Q: What does r2SCAN give for Pd₂AgAu₈ in C2/m?
A: The DOS at E_F with SOC is 0.30 per eV per atom.

Q: What does r2SCAN+rVV10 give for CsK₂Te₂ in P2₁/m?
A: The DOS at E_F with SOC is 0.05 per eV per atom.

Task: estimate the r2SCAN result for Zr₃Ir₂CuGa₂Al in Amm2.
Answer: DOS at E_F with SOC 0.21 per eV per atom

Task: estimate the r2SCAN+rVV10 result for TlAsTe2 in R3m.
Answer: DOS at E_F with SOC 0.005 per eV per atom

Q: What does r2SCAN give for LaY2Pt9 in R-3m?
A: The DOS at E_F with SOC is 0.74 per eV per atom and the cohesive energy with SOC is 5.87 eV per atom.

Task: estimate the r2SCAN result for Mn₄Pt₁₅Ga in P4/mmm.
Answer: DOS at E_F with SOC 0.73 per eV per atom

Q: What does r2SCAN give for HfZr₂AgN in P4/mmm?
A: The DOS at E_F with SOC is 0.47 per eV per atom.

Q: What does r2SCAN+rVV10 give for ScBi₂ in I4/mmm?
A: The DOS at E_F with SOC is 0.40 per eV per atom.

Task: estimate the r2SCAN+rVV10 result for Na3PaNp2Te6 in C2/m.
Answer: DOS at E_F with SOC 0.49 per eV per atom

Task: estimate the r2SCAN result for Ti2TaCu in P4/mmm.
Answer: DOS at E_F with SOC 1.06 per eV per atom and cohesive energy with SOC 5.19 eV per atom

Task: estimate the r2SCAN+rVV10 result for MnTa₂NbS₈ in Pmm2.
Answer: DOS at E_F with SOC 0.45 per eV per atom and cohesive energy with SOC 5.25 eV per atom

Task: estimate the r2SCAN result for Pt₄Cu₇Au in P3̄m1.
Answer: DOS at E_F with SOC 0.36 per eV per atom

Q: What does r2SCAN give for MoRuRhIr in Pmmm?
A: The DOS at E_F with SOC is 0.57 per eV per atom.

Q: What does r2SCAN+rVV10 give for AcCr₄Se₈ in R3̄m?
A: The DOS at E_F with SOC is 0.29 per eV per atom.

Q: What does r2SCAN give for HfVMn in Imma?
A: The DOS at E_F with SOC is 0.41 per eV per atom and the cohesive energy with SOC is 4.82 eV per atom.

Q: What does r2SCAN+rVV10 give for TaTeS in P2₁/m?
A: The DOS at E_F with SOC is 0.42 per eV per atom.